Computed values

Within AM05, L12 Pd3Fe is found to have a local spin moment on Fe of 3.29 Bohr magnetons and a local spin moment on Pd of 0.36 Bohr magnetons. Measurements on it find an ordered moment of 2.73 μB (AuCu3 type, for Fe, literature value, atomic order possibly incomplete) and an ordered moment of 0.42 μB (Cu3Au type, for Pd, atomically ordered, neutron diffraction).